double perovskite TiCa2SiO6; PET-OMAD-S (machine-learned potential); conventional cell volume 405.5 Å³; number of atoms in the cell 40
La3NSe2 (C2/c); r2SCAN+rVV10; volume of the conventional unit cell 591.8 Å³; number of formula units Z 4; volume per atom 24.66 Å³
lanthanum tantalum copper silicide LaTaCuSi (#47); r2SCAN meta-GGA; cell volume (Z = 4) 325.8 Å³; volume per atom 20.36 Å³
calcium cobalt oxide Ca3Co2O6 (#15); r2SCAN+U; cell volume 491.0 Å³; number of atoms in the cell 44
K2TiCl6 (P-3m1); DFT-LDA; unit cell volume (9 atoms) 206.7 Å³
zirconium copper phosphide Zr2CuP (#11); r2SCAN meta-GGA; volume of the conventional unit cell (Z = 2) 136.6 Å³; volume per atom 17.08 Å³
bismuth scandium oxide BiSc3O6 (#148); HSE06 hybrid DFT; unit cell volume (hexagonal axes, 30 atoms) 412.1 Å³
Na2SiSe3 (#12); r2SCAN meta-GGA; unit-cell volume 629.8 Å³; number of formula units Z 4
rock-salt LaS; r2SCAN meta-GGA; unit cell volume 204.0 Å³; number of formula units Z 4
InSbO3 (R-3); vdW-DF-cx; cell volume (hexagonal axes) 522.6 Å³; number of atoms in the cell 30; volume per atom 17.42 Å³
barium magnesium tin oxide Ba3MgSn4O12 (#25); rigid-ion Morse (force field); conventional cell volume 276.1 Å³; number of atoms in the cell 20
calcium phosphide CaP2 (#98); r2SCAN meta-GGA; conventional cell volume (12 atoms) 340.7 Å³
TiSiC2 (#156); PET-OMat-S (machine-learned potential); volume of the conventional unit cell (Z = 1) 47.49 Å³
zirconium tungsten carbide ZrWC2 (#25); revTPSS; conventional cell volume (Z = 1) 46.87 Å³; volume per atom 11.72 Å³
ScFe4Al8 intermetallic (#139); r2SCAN meta-GGA; unit cell volume 368.4 Å³; number of atoms in the cell 26
hafnium tantalum vanadium silicide HfTaVSi6 (#3); r2SCAN meta-GGA; unit-cell volume (Z = 1) 128.9 Å³
hafnium nickel silicide HfNiSi2 (#31); DFT (PBE); unit cell volume 114.4 Å³; number of atoms in the cell 8
Na3CaS2O8F (#42); HSE06 hybrid DFT; volume of the conventional unit cell (Z = 4) 802.2 Å³
beta-ZnPrPO (#166); HSE06 hybrid DFT; cell volume V (hexagonal axes, 24 atoms) 436.3 Å³
Mg2Ag3 (I4/mmm); r2SCAN meta-GGA; unit cell volume 178.1 Å³; number of formula units Z 2
Ga5AlPSb5 (P3m1); PET-OMat-S (machine-learned potential); cell volume 342.4 Å³; number of formula units Z 1; volume per atom 28.53 Å³
sodium lanthanum cobalt oxide NaLaCo4O8 (#216); DFT (PBEsol); cell volume (Z = 4) 599.6 Å³; volume per atom 10.71 Å³
V7Ru (Im-3m); r2SCAN meta-GGA; unit cell volume (Z = 2) 210.8 Å³
Sr2HfRuO6 (C2/m); MACE-MPA-0 (machine-learned potential); conventional cell volume (20 atoms) 265.4 Å³